Simulation summary

Crystal	Symmetry	System	Functional	Remark	Result
triclinic magnesium pyrovanadate	-	vanadium vacancy (Vac_V), crystallographic site 2i, (x, y, z) = (0.46, 0.15, 0.36)	r2SCAN with HSE06 band edges	-	unpaired electrons (charge +1) 0.00; unpaired electrons (charge 0) 1; unpaired electrons (charge -1) 2; unpaired electrons (charge -2) 1; unpaired electrons (charge -5) 0.00
cubic SrLa₂O₄	Fd3̄m	magnesium substitutional on lanthanum (Mg_La)	r2SCAN with HSE06 band edges	further charges may be stable	unpaired electrons (charge +1) 0.00; unpaired electrons (charge 0) 1; unpaired electrons (charge -1) 0.00